Computed values

Formula	Symmetry	System	Method	Result
AlMnCrW	F$\bar{4}$3m, cubic	-	r2SCAN	intraband plasma frequency 2.89 eV; square root of the mean-square Fermi velocity 2.37 ×10⁵ m/s; electrical resistivity times electron MFP 15.1 ×10⁻¹⁶ Ω m²; transport spin polarization -93 %
GaP0.6875Sb0.3125/Hg0.125Mg0.875S on Ge(110)	-	-	HSE06 + SOC	E$_v$(first layer) - E$_v$(second layer) 2.25 eV; calculated band gap of the first layer 1.48 eV; calculated band gap of the second layer 3.42 eV
Li3CeU2Se6	C2/m	-	r2SCAN	E$_{form}$ -1.7 eV per atom
PtFe$_3$Mo$_6$N$_2$	P2$_1$, monoclinic	-	r2SCAN	DOS at E$_F$ with SOC 0.55 per eV per atom
PtZnIn	-	(110) film, about 11 Å thick, with Sn for the outermost In	PBEsol	electronic DOS in a window of about ±0.2 eV centered on the Fermi energy 0.418 states/eV per atom
Zn$_2$Pt$_8$W	C2/m, monoclinic	-	r2SCAN	E$_{form}$ -0.3 eV per atom
TmNi3Ga2	P6/mmm	-	r2SCAN	bulk modulus B 144 GPa
SnY$_4$PSe$_2$	P2/m, monoclinic	-	r²SCAN+rVV10	avg. Bader charge (Y) 1.75 e; avg. Bader charge (Sn) -1.94 e; avg. Bader charge (P) -2.00 e; avg. Bader charge (Se) -1.52 e
Dy$_4$Na$_5$Si$_4$O$_{16}$F	I$\bar{4}$, tetragonal	T/K = 300	r2SCAN	κ$_{lat}$ 1.7 W/m·K; κ$_L$ (isotopically pure) 1.7 W/m·K; polycrystalline lattice thermal conductivity (100 nm grain size) 1.5 W/m·K; thermal diffusivity α (lattice only) 0.67 mm²/s; volumetric heat capacity at constant volume 2.56 MJ/(m³ K)
Mo$_5$Sb$_4$	I4/m, tetragonal	-	r2SCAN	reflectance (λ = 450 nm) 51 %; reflectance (λ = 550 nm) 48 %; reflectance (λ = 633 nm) 47 %; reflectance (λ = 650 nm) 47 %
K2PdBr4Cl2	C2/m	-	r²SCAN+rVV10	E above hull 3 meV per atom; cohesive energy per atom 2.88 eV per atom; crystallographic density D$_x$ 3.83 g/cm^3
LaF$_3$	P$\bar{3}$c1, trigonal	T/K = 300	r2SCAN	median MFP of heat-carrying phonons 7.1 nm; median v$_g$ of heat-carrying phonons 2.3 km s⁻¹; thermal-conductivity-weighted median phonon lifetime 3.2 ps
RbCuMgSe2	Cmme	-	r²SCAN+rVV10	E above hull 39 meV per atom; cohesive energy per atom 3.51 eV per atom; crystallographic density D$_x$ 4.17 g/cm^3
Ti2NiP2	P63/mmc	-	r2SCAN	E$_{form}$ -1.2 eV per atom
ordered Mg$_{0.5}$Hg$_{0.5}$Te	Amm2, orthorhombic	-	PBEsol	electron band mass 0.08 m_e
ordered CdTe$_{0.5}$Se$_{0.5}$	I$\bar{4}$2d, tetragonal	point defect $\mathrm{Te_{Cd}}$	r²SCAN+rVV10 with HSE06 band edges	no. of unpaired e⁻ (charge +2) 0.00; no. of unpaired e⁻ (charge +1) 1; no. of unpaired e⁻ (charge 0) 0.00; no. of unpaired e⁻ (charge -1) 1
PtSc$_3$N	Pnma, orthorhombic	-	r2SCAN	ε$_1$ at 633 nm 2.4; imaginary dielectric function ε$_2$(633 nm) 8.9
Nb$_3$Ba$_4$O$_{10}$	I4/mmm, tetragonal	(001) slab	r2SCAN	surface energy per unit area 0.5 J m⁻²
BiZr$_2$Sc	Cmcm, orthorhombic	-	r²SCAN with the coupling to phonons	Sommerfeld constant γ from r2SCAN 13.48 mJ/(mol K²)
AlCuBaP$_2$	Cmme, orthorhombic	-	r²SCAN shifted to the HSE06 gap	long-wavelength index of refraction 3.06; optical dielectric constant 9.36; n(589 nm) 3.43; Δn(λ → ∞) 0.113; birefringence at 589 nm 0.477; threshold energy for direct absorption of 1 per micrometer 1.42 eV
A15 Fe	Pm$\bar{3}$n, cubic	-	PBEsol+DMFT	long-time d-shell moment in the paramagnet (maximum over sites) 1.861 μ_B; maximum instantaneous local moment of a d shell 2.412 μ_B; mass enhancement factor 4.580
Ag$_3$PF$_6$Cl$_2$	C2/m, monoclinic	-	r2SCAN	modulus of rigidity 6.1 GPa; E 16.6 GPa; Poisson's ratio (μ) 0.37; crystallographic density D$_x$ 4.52 g/cm^3; bulk modulus under hydrostatic loading 18.2 GPa; A^U 4.2
CaAuGa6	P4/mmm	at 5 GPa	r2SCAN	cell parameter a 4.213 Å; length of lattice vector c 8.218 Å; crystallographic density D$_x$ 7.460 g/cm^3; mean nearest-neighbour distance 2.590 Å; minimum first-shell distance around Ca 3.211 Å; maximum distance from Ca to its first-shell neighbors 3.348 Å
Zn$_2$PtMgBa	Imm2, orthorhombic	-	r2SCAN	Ba-5d N(E$_F$) per eV per Ba atom 0.76; Pt-5d N(E$_F$) per eV per Pt atom 0.17; Zn-3d N(E$_F$) per eV per Zn atom 0.007